| compound | space group | functional | result |
|---|---|---|---|
| tetragonal ScCu2 | I4/mmm, tetragonal | r2SCAN | plasma frequency ωp 4.7 eV; square root of the mean-square Fermi velocity 0.58 ×10⁶ m/s; logarithmic moment ωln of the Eliashberg function 15 meV; ħω̄_2 20 meV; product λ⟨ω²⟩ of electron-phonon coupling strength and mean-square phonon energy 91 meV²; energy below which phonons contribute 50% of the EPC constant λ 16 meV |
| tetragonal TaSiAs | P4/nmm, tetragonal | r2SCAN | ħω_p,a 2.6 eV; plasma frequency ωp along c 3.1 eV |